First-principles data

With DFT (r2SCAN), we obtain for Nb₂AuSn (space group I4/mmm, no. 139) a phonon cutoff energy of 29 meV.
With DFT (r2SCAN), we obtain for YbNiAl (space group P6̄2m, no. 189) a phonon cutoff energy of 39 meV.
Calculations on HfPtAl (space group P6̄2m, no. 189) with PBEsol with spin–orbit coupling yield a phonon cutoff energy of 43 meV.
With DFT (r2SCAN), we obtain for V₃AlC₂ (space group P6₃/mmc, no. 194) a phonon cutoff energy of 92 meV.
With DFT (r2SCAN), we obtain for La₂Ni₂Zn (space group Immm, no. 71) a phonon cutoff energy of 22 meV.
Calculations on MgPdAu₂ (space group P4/mmm, no. 123) with DFT (r2SCAN) yield a phonon cutoff energy of 33 meV.
Calculations on TaRh3Al2 (space group P4/mmm) with DFT (r2SCAN) yield a phonon cutoff energy of 50 meV.